Calculated properties

LiPt2Al in Fm-3m by r2SCAN => unit cell volume 212.3 Å³, number of atoms in the cell 16
Rb2PdTeSe in Imm2, no. 44 by r2SCAN+D3(BJ)-ATM => cell volume (Z = 2) 319.2 Å³
Cr in Pm-3n, no. 223 by PBEsol => cell volume V 90.42 Å³, number of atoms in the cell 8, volume per atom 11.30 Å³
zinc-blende AlP in F-43m by r2SCAN => cell volume V 163.9 Å³, number of formula units Z 4
MoPt3 in Pmmn, no. 59 by r2SCAN => conventional cell volume 121.6 Å³, number of formula units Z 2, volume per atom 15.20 Å³
PdBr2 in Pnnm, no. 58 by r2SCAN+rVV10 => conventional cell volume 158.1 Å³, number of atoms in the cell 6
monoclinic Ga2O3 by MACE-MPA-0 (machine-learned potential) => unit-cell volume 218.6 Å³, number of atoms in the cell 20
MgHgSn2P4 in I-4, no. 82 by vdW-DF-cx => cell volume 407.2 Å³, number of formula units Z 2, volume per atom 25.45 Å³
Nb3W2 in Fmmm, no. 69 by PBEsol => cell volume V (20 atoms) 333.4 Å³
Li2AuSb in F-43m, no. 216 by r2SCAN+rVV10 => unit cell volume 278.2 Å³, number of formula units Z 4
Ta5Rh in P4/mmm by r2SCAN+D3(BJ)-ATM => unit cell volume (6 atoms) 102.8 Å³
PtCu2Al2 in P3m1 by MACE-MPA-0 (machine-learned potential) => cell volume (5 atoms) 75.43 Å³, volume per atom 15.09 Å³
LaRu2GeP in I4mm by PET-OMat-S (machine-learned potential) => unit-cell volume (Z = 2) 180.7 Å³
Mn2Fe2Co in R-3m by MACE-MPA-0 (machine-learned potential) => unit-cell volume (hexagonal axes) 167.8 Å³, number of formula units Z 3, volume per atom 11.18 Å³
Mg3BN3 in P4/mmm by r2SCAN => volume of the conventional unit cell 74.62 Å³, number of atoms in the cell 7
Sr2LuO3F in P4/nmm by SevenNet-0+D3(BJ) (machine-learned potential) => unit-cell volume 229.3 Å³, number of formula units Z 2
LaAuO2 in R-3m, no. 166 by revPBE+D3(BJ)+U => unit cell volume (hexagonal axes) 231.0 Å³, number of formula units Z 3, volume per atom 19.25 Å³
ordered Si1.5Sn0.5C in Cm, no. 8 by rev-vdW-DF2 => unit cell volume 392.3 Å³, number of atoms in the cell 24, volume per atom 16.34 Å³
HfPdZn2 in P4/mmm, no. 123 by SevenNet-0 (machine-learned potential) => cell volume (4 atoms) 65.65 Å³
Er2Re2BeSi3 in Cmcm, no. 63 by r2SCAN => volume of the conventional unit cell (Z = 4) 521.3 Å³
Ta4MoSSe9 in R3m, no. 160 by r2SCAN+rVV10 => unit-cell volume (hexagonal axes) 971.4 Å³, number of atoms in the cell 45
Be2Si2AsP3 in C2, no. 5 by HSE06 => unit cell volume (16 atoms) 273.8 Å³, volume per atom 17.11 Å³
Y3RuSb4 in Pbcm, no. 57 by r2SCAN+rVV10 => conventional cell volume (Z = 8) 1698 Å³
Li2GeF6 in P42/mnm by r2SCAN+rVV10 => cell volume V (18 atoms) 178.6 Å³
SrMg2Cd2 in I4/mmm, no. 139 by PBEsol => unit-cell volume (10 atoms) 265.4 Å³
MgCd7Ga in Fmm2 by HSE06 => unit cell volume 781.5 Å³, number of atoms in the cell 36, volume per atom 21.71 Å³
CdPbF6 in R-3, no. 148 by SevenNet-l3i5 (machine-learned potential) => volume of the conventional unit cell (hexagonal axes, 24 atoms) 410.2 Å³
Mg3CuAl3Si2 in P-62m by r2SCAN => unit cell volume (9 atoms) 151.2 Å³
Ta4AuC2As in P-6m2, no. 187 by r2SCAN => unit-cell volume (Z = 1) 115.9 Å³
CaThBr6 in C2/m by PET-MAD-S 1.6+D3(BJ) (machine-learned potential) => volume of the unit cell 570.0 Å³, number of formula units Z 2
Al6AsN5 in P31m, no. 157 by HSE06 => cell volume V 142.3 Å³, number of atoms in the cell 12
Cs2NaAlF6 in Fm-3m, no. 225 by MACE-MPA-0 (machine-learned potential) => conventional cell volume (40 atoms) 667.1 Å³